Computed values

PET-OMat-S (machine-learned potential) run on magnesium germanium nitride (space group R3̄m) finished: unit cell volume (hexagonal axes) = 116.5 Å³, number of formula units Z = 3
DFT-PBEsol run on Co-Rh-Ni-Zn compound Co₂RhNi₃Zn₆ (space group Immm) finished: conventional cell volume (Z = 2) = 280.6 Å³, volume per atom = 11.69 Å³
PBEsol+D3(BJ) run on CsSr₂O₆I (space group R3̄) finished: cell volume V (hexagonal axes) = 511.4 Å³, number of atoms in the cell = 30
r²SCAN+U run on SrAg₂MnV₂O₈ (space group C2/c) finished: conventional cell volume (56 atoms) = 754.9 Å³
DFT-PBE run on Ba-Sr-Pd-Bi compound BaSrPd₄Bi₄ (space group C2/m) finished: unit-cell volume = 545.2 Å³, number of atoms in the cell = 20, volume per atom = 27.26 Å³
HSE06+D3 run on CdZn₂Se₃ (cadmium zinc selenide) (space group Cc) finished: cell volume V = 573.1 Å³, number of atoms in the cell = 24, volume per atom = 23.88 Å³
r²SCAN+rVV10 run on La₂Ni₂I (lanthanum nickel iodide) (space group P6̄m2) finished: volume of the unit cell (Z = 1) = 128.1 Å³
MACE-MPA-0 (machine-learned potential) run on Sr₂TaO₄ (strontium tantalum oxide) (space group I4/mmm) finished: unit cell volume (Z = 2) = 207.2 Å³